DFT results

A (100)-oriented surface of tetragonal GaRb4I5 [I4] (11.2 Å thin film) was studied in r2SCAN meta-GGA, where its surface electron affinity equals 1.5 eV.